Computed values

BaMn(SO4)2 in P321 by r2SCAN+U and HSE06 -> C11 57.8 GPa, C12 -1.6 GPa, C13 30.7 GPa, C33 84.3 GPa, C44 31.4 GPa, C14 6.3 GPa
AuTe2Cl in Cmcm by r2SCAN+rVV10 -> C44 13.6 GPa, C55 47.4 GPa, C66 6.7 GPa
In2S3 in Cmc21 by r2SCAN+rVV10 -> C44 3.3 GPa, C55 25.4 GPa, C66 16.4 GPa
Mg3TcH7 in P63/mmc by r²SCAN -> C11 121 GPa, C12 25.2 GPa, C13 33.3 GPa, C33 187 GPa, C44 43.6 GPa
Mg4Ag3 in R-3 by r²SCAN -> C11 124 GPa, C12 43.3 GPa, C13 28.0 GPa, C33 135 GPa, C44 26.8 GPa, C14 -10.7 GPa
Sc4RhGa12 in Im-3m by r²SCAN -> C11 175 GPa, C12 57.4 GPa, C44 51.0 GPa
C14H11N5 in P-1 by r2SCAN+rVV10 -> C44 8.2 GPa, C55 6.4 GPa, C66 7.2 GPa, C14 2.5 GPa, C15 -0.2 GPa, C16 -5.2 GPa
Al5P3S3 in Pmm2 by r²SCAN -> C44 35.1 GPa, C55 49.0 GPa, C66 16.6 GPa
Ga2SbOCl7 in P21/m by r2SCAN+rVV10 -> C44 6.7 GPa, C55 6.8 GPa, C66 7.7 GPa, C15 0.0 GPa, C25 -2.4 GPa, C35 -5.1 GPa
CoCrSe4 in P2/m by r2SCAN+rVV10 -> C46 7.0 GPa
BaSr2Si3O9 in P-1 by r²SCAN -> C11 138 GPa, C12 46.2 GPa, C13 37.0 GPa, C22 140 GPa, C23 39.8 GPa, C33 158 GPa
CrGeSe3 in R-3 by r2SCAN+rVV10 -> C11 131 GPa, C12 31.9 GPa, C13 13.2 GPa, C33 35.0 GPa, C44 9.5 GPa, C14 -0.2 GPa
FeRu6Al5 in Immm by r²SCAN -> C44 147 GPa, C55 101 GPa, C66 145 GPa
La2Ir5B4 in Fmmm by r²SCAN -> C44 105 GPa, C55 122 GPa, C66 107 GPa
C30H28Co2N6O10 in P-1 by r2SCAN+rVV10 -> C44 5.0 GPa, C55 5.6 GPa, C66 17.1 GPa, C14 1.5 GPa, C15 1.2 GPa, C16 2.7 GPa
Ba2Ag4In5 in Fmmm by r²SCAN -> C44 33.7 GPa, C55 25.7 GPa, C66 20.8 GPa
HfAgGe in I4/mmm by r²SCAN -> C11 206 GPa, C12 127 GPa, C13 70.2 GPa, C33 219 GPa, C44 49.3 GPa, C66 123 GPa
Ca2CuZn2P3 in P63/mmc by r²SCAN -> C11 176 GPa, C12 43.7 GPa, C13 35.2 GPa, C33 124 GPa, C44 42.0 GPa
C6H6CdN4 in P-1 by r2SCAN+rVV10 -> C45 0.5 GPa, C46 -2.0 GPa, C56 2.9 GPa
CaFeSn(PO4)3 in R3c by r2SCAN+U -> C11 218 GPa, C12 98.2 GPa, C13 92.2 GPa, C33 197 GPa, C44 58.5 GPa, C14 -2.7 GPa
Y2CoGa3 in Cm by r²SCAN -> C46 3.9 GPa
C6H15BaO13P3 in P-1 by r2SCAN+rVV10 -> C44 12.0 GPa, C55 10.6 GPa, C66 13.5 GPa, C14 0.1 GPa, C15 -2.4 GPa, C16 0.2 GPa
Lu2Cu(SO4)2(TeO3)2 in P-1 by r²SCAN -> C44 32.7 GPa, C55 25.5 GPa, C66 33.0 GPa, C14 -9.0 GPa, C15 -8.8 GPa, C16 2.1 GPa
CsNbCl6 in C2/c by r2SCAN+rVV10 -> C11 29.3 GPa, C12 7.8 GPa, C13 8.8 GPa, C22 24.9 GPa, C23 9.6 GPa, C33 27.1 GPa